Calculations on SmTl [Pm-3m] with r2SCAN (remark: 4f levels left out) yield a DOS(E_F) of 0.61 per eV per atom, a bare electronic specific heat coefficient γ of 2.90 mJ/(mol K²), a ρ of 10.44 g cm⁻³ and a Fermi-level density of states g(E_F) in the presence of SOC of 0.61 per eV per atom.

Calculations on cubic Mn3Pd [#221] with PBEsol+DMFT yield a Sommerfeld coefficient of 71.44 mJ/(mol K²).